Calculated properties

compound  symmetry  case  method  remark  result
orthorhombic IrFeMg  Imma, no. 74  ↑↓↑↓ spin order  r2SCAN  -  net magnetic moment μ 0.00 Bohr magnetons per atom
Mg3TeO6  R-3  -  r2SCAN  -  E_f -2.34 eV per atom
trigonal AgKGeF6  P312, no. 149  -  r2SCAN+rVV10  -  calculated E_gap 3.30 eV
PbUO4  Pbcm  U on Pb's site  r2SCAN with HSE06 band edges  further charges may be stable  unpaired electron count at charge +4 0.00; unpaired electron count at charge +3 1; unpaired electron count at charge +2 2; unpaired electron count at charge +1 3; unpaired electron count at charge -1 5; unpaired electron count at charge -2 6
PrAlO3  R-3c  -  PBEsol  -  E_f -3.36 eV per atom
rhombohedral PtIr2Sc4  R-3m, no. 166  -  r2SCAN  -  E_f -1.08 eV per atom
rhombohedral SnIn2ZnO6  R3, no. 146  -  r2SCAN  -  Zn RMS displacement per axis at 298 K 0.084 angstrom; In RMS displacement per axis at 298 K 0.067 angstrom; Sn RMS displacement per axis at 298 K 0.062 angstrom; O RMS displacement per axis at 298 K 0.077 angstrom
V on Ga2AsP(001)  -  -  r2SCAN with HSE06 band edges  this method failed a lab check: a barrier's change between two contacts on one III–V crystal; this method failed a lab check: a barrier's change between two nitrides or other such compounds on Si or Ge  n-SBH 1.11 eV; p-SBH 0.698 eV
MnF5  P21  (021) surface, ending in F over F  r2SCAN+rVV10  The electron affinity lies outside the usual range, so it may be wrong  averaged surface energy E_surf 0.18 J/m²; average tensile surface stress (τ_11 + τ_22)/2 -0.1 N/m
CoSn2/InAs(001)  -  -  r2SCAN  -  γ_int 0.55 J/m²
MgNi6Al5  Immm  -  r2SCAN  -  3d orbital population per Ni atom (occupied states) 9.0; occupied Ni 3d band centre relative to E_F -2.27 eV; 3p orbital population per Al atom (occupied states) 2.5; occupied Al 3p band centre relative to E_F -4.30 eV
Ni7Ga  P-6m2  -  r2SCAN  -  average QTAIM atomic volume of Ni 10.8 Å3; average QTAIM atomic volume of Ga 10.9 Å3
orthorhombic HfSiOTe3  Cmmm, no. 65  -  r2SCAN  without LO-TO splitting  highest optical phonon frequency at Γ 791 cm⁻¹
trigonal Ga7Ag4Cu  P-3m1, no. 164  -  r2SCAN  -  ⟨q_Bader⟩(Cu) -0.12 e; ⟨q_Bader⟩(Ag) -0.16 e; ⟨q_Bader⟩(Ga) 0.11 e
Sr2(SeO4)2·H2O  P3121  -  r2SCAN  -  calculated density 3.68 g cm⁻³; energy above the lowest-energy combination of other phases 22 meV per atom; energy of cohesion 4.26 eV per atom
BaPt4Zn9  I4/mcm  -  r2SCAN  -  DOS at E_F with SOC 0.42 per eV per atom